According to r2SCAN+U fit to orders, the magnesium vanadium oxide MgV3O6 (space group #1) (transition: Curie) has a spin-wave stiffness D from energy mapping of 99 meV Å².